DFT results

indium gallium aluminum phosphide (In3Ga2AlP6) (space group Cm); DFT (PBEsol); cell volume V 544.4 Å³; number of formula units Z 2